First-principles data

We ran r2SCAN on hexagonal cobalt(II) selenide and found that its resistivity–mean free path product along the worst axis is 14.8 ×10⁻¹⁶ Ω m² and its spin polarisation of the current is 73 %.

We ran r2SCAN on Mg2 N4 Sc1 Ta1 in P2/m and found that its valence-band separation Ev1 − Ev2 is 0.00 eV.